Calculated properties

| formula | space group | system | method | remark | result |
|---|---|---|---|---|---|
| SrS2 | C2/c, No. 15 | - | r²SCAN+rVV10 | - | electron effective mass along [100] 0.17 mₑ; electron effective mass me* along the b direction 0.64 mₑ; conduction-band effective mass normal to the (001) plane 8.9 mₑ |
| C8H7N3O3S | P-1, No. 2 | - | r²SCAN+rVV10 | - | me* (DOS) 6.5 mₑ; conduction band effective density of states Nc at 300 K 4.1e+20 per cm³; energy separation between the two lowest conduction bands 0.07 eV; hole effective mass mh* 5.8 mₑ; density of states effective mass of holes 5.9 mₑ; effective density of states in the valence band at 300 K 3.6e+20 per cm³ |
| Cr2CuRuNi2Ga2 | C222, No. 21 | - | PET-OMat-S (machine-learned potential) | not the ground state | bulk modulus B0 146 GPa |
| AuAlSe2 | Ibam, No. 72 | T/K = 300 | r²SCAN+rVV10 | - | frequency at 50% cumulative lattice thermal conductivity 34 cm^-1; frequency at 90% cumulative lattice thermal conductivity 147 cm^-1 |
| RhPt | Pm-3m | - | r2SCAN | without LO-TO splitting | maximum zone-center phonon frequency (no LO-TO splitting) 167 cm^-1 |
| CoGaSb2 | P-1, No. 2 | - | r²SCAN+rVV10 | - | maximum atomic magnetic moment μ_max 0.93 μB; magnetization 0.04 T; magnitude of the spin polarisation of the Fermi-level density of states 6 %; E(lowest non-FM order) − E(FM) 7 meV per magnetic atom |
| Ca2LaAlO | P4/mmm, No. 123 | - | r2SCAN | - | opaque-surface solar absorptance α_sol 53 %; visible light transmission (VLT) through a 10 nm film 31 %; spectral width of the indefinite-permittivity range 0.00 eV; absorptive part ε2 of the interband dielectric function averaged from 800 to 2500 nm 19 |
| Na3LiWO5 | P-1, No. 2 | - | r2SCAN | - | VB1–VB2 splitting 0.00 eV |
| PtWO4 (100) | Cmmm, No. 65 | - | r²SCAN+U | - | surface energy 0.03 J m⁻² |
| Y3Ni11Ge4 | P6_3/mmc, No. 194 | - | r2SCAN | - | Y 4d orbital occupancy per atom 2.4; occupied Y 4d band centre relative to EF -2.73 eV; Ni 3d orbital occupancy per atom 8.9; occupied Ni 3d band centre relative to EF -1.89 eV; Ge 4s orbital occupancy per atom 1.4; occupied Ge 4s band centre relative to EF -9.54 eV |
| Pb2ZrTiO6 | R3m | electrons | r²SCAN + spin-orbit coupling | - | thermopower at 900 K for a doping level of 1e+18 cm⁻³ -816 μV K⁻¹; thermopower at 900 K for a doping level of 1e+19 cm⁻³ -618 μV K⁻¹; thermopower at 900 K for a doping level of 1e+20 cm⁻³ -420 μV K⁻¹; thermopower at 900 K for a doping level of 1e+21 cm⁻³ -227 μV K⁻¹ |
| V3Si2O8 | Cmce, No. 64 | - | r²SCAN+rVV10 | - | modulus of rigidity (G) 100 GPa; Young's modulus of elasticity 256 GPa |
| Ba3La6CoNi2 | P-31m | - | MACE-MPA-0 (machine-learned potential) | - | cell volume per atom 37.3 Å^3/atom |
| C16H13BBrNO2 | P2_1, No. 4 | - | r²SCAN+rVV10 | - | nearest-neighbour bond length d(C–H) 1.08 Å; C–C nearest-neighbor distance 1.33 Å; nearest-neighbour bond length d(C–N) 1.34 Å; nearest-neighbour bond length d(B–O) 1.37 Å; nearest-neighbour bond length d(C–Br) 1.90 Å |
| Ti2Cr2AlC3 MAX phase | - | - | MACE-MPA-0 (machine-learned potential) | without LO-TO splitting | maximum zone-center phonon frequency (no LO-TO splitting) 641 cm^-1 |
| orthorhombic ScAlN2(010) [wurtzite (10-10)]/fluorite CaF2(111) | - | - | r²SCAN+rVV10 | - | interfacial work of separation 0.91 J m⁻²; shortest distance across the interface 2.32 Å; potential step due to the interface dipole 0.24 eV |
| Cu3InAlBi3 | P-1 | - | r²SCAN+rVV10 | - | enthalpy of formation -0.06 eV atom⁻¹ |
| TaCo5Ga4 | P4/mmm, No. 123 | - | r2SCAN | - | mean Bader charge on tantalum atoms 0.96 e; mean Bader charge on cobalt atoms -0.41 e; mean Bader charge on gallium atoms 0.28 e |
| Mg4Ir2GeSi | P-6m2 | (11-20) surface, 8.4 Å film | r²SCAN+SOC | - | calculated E_gap 0.00 eV |
| HfTa2Sb (102) | P4_2/mmc, No. 131 | - | r2SCAN | - | surface energy 1.73 J m⁻² |
| La5Ni2Sb | Fmmm, No. 69 | Sn_Sb, sublattice concentration 1/4 | SOGGA | - | density of electronic states g(E) within roughly 0.4 eV on either side of the Fermi level 1.240 states/eV per atom |
| Sr3NiInO6 | P21/c | - | r²SCAN+U | - | energy above the ground-state hull 0.0 meV atom⁻¹; crystallographic density Dx 5.93 g cm⁻³ |
| AgBiSCl2 | Cmcm, No. 63 | Sn_Bi | r²SCAN with HSE06 band edges | - | (-/0) charge transition level above the VBM 0.01 eV; (-/0) charge transition level below the CBM 1.95 eV |
| Pd3Cu2Au7 | Fmmm, No. 69 | - | r2SCAN | - | calculated E_gap 0.00 eV |